Computed values

* InAs at +1.25% strain: golden rule with model ε(q) on k·p from HSE with spin-orbit coupling, exact exchange interpolated by composition direct hole Auger coefficient Cp (log10) -26.62 cm⁶/s